Computed values

| formula | symmetry | case | functional | remark | result |
|---|---|---|---|---|---|
| (001)-oriented In₂ZrCl₆ surface | C2/m, No. 12 | slab thickness = 11.5 Å | SOGGA | - | surface electron affinity (EA) 4.13 eV |
| wurtzite AlN | - | N–O defect pair (Nᵢ–O_N) | hybrid DFT (HSE06) | O_N–N_i(+3) is lower with its parts further apart; the host may rearrange around O_N–N_i(+3) | total magnetisation (charge state +3) 1 Bohr magnetons |
| Zr₃Te₂Se | R32, No. 155 | - | SevenNet-0 (machine-learned potential) | - | heat of formation -0.93 eV atom⁻¹ |
| Ra2TaMoO6 | Fm-3m | - | r2SCAN+U | - | E_hull 0.0 meV per atom; ρ_calc 9.50 g/cc; spin-orbit-corrected formation energy per atom -3.011 eV atom⁻¹ |